With r2SCAN+U, we obtain for Sr4CoFeO8 in Cmmm a conduction-band effective mass of 0.92 m0.
Calculations on holes in HoN in Fm-3m with r2SCAN with spin–orbit coupling (remark: The undoped crystal's own electrons and holes change the coefficient by 10 μV/K or more up to 10¹⁹ per cm³ at 600 K and up to 10²⁰ at 900 K, and the second set's often at heavier doping and lower temperature too. Those values, of which some even have their sign reversed, hang on the gap, and on giving electrons and holes the same relaxation time. r2SCAN usually makes a gap too narrow. In the DFT code and without spin-orbit coupling, HSE06 gives these bands a gap of 0.89 eV) yield a Seebeck coefficient (1e+18 cm⁻³ doping, 900 K) of -123 μV K⁻¹, a Seebeck coefficient (1e+19 cm⁻³ doping, 900 K) of 72 μV K⁻¹, a Seebeck coefficient (1e+20 cm⁻³ doping, 900 K) of 278 μV K⁻¹ and a Seebeck coefficient (1e+21 cm⁻³ doping, 900 K) of 151 μV K⁻¹.
Calculations on K2MnV2O7 in P-42_1m with r2SCAN+U, with HSE06's ε∞ yield a highest Γ-point phonon frequency including LO–TO splitting of 981 1/cm and a highest principal index of refraction of 1.75.
With PET-OMAD-S+D3(BJ) (machine-learned potential), we obtain for AlPSe3 in C2/m a cell volume per atom of 23.0 Å3/atom.